tetragonal PbS (space group P4/nmm, tetragonal) by rVV10 -> unit cell volume 108.0 Å³, number of atoms in the cell 4
monoclinic MoSTe (space group Cm, monoclinic) by MACE-MPA-0+D3(BJ) (machine-learned potential) -> unit cell volume (12 atoms) 258.9 Å³, volume per atom 21.57 Å³
orthorhombic Na4Mg2SeS3 (space group Fmm2, orthorhombic) by DFT-PBEsol -> unit cell volume 1012 Å³, number of atoms in the cell 40
orthorhombic ZrTiPt2Si2 (space group Pmc2_1, orthorhombic) by DFT-PBEsol -> unit cell volume 184.0 Å³, number of formula units Z 2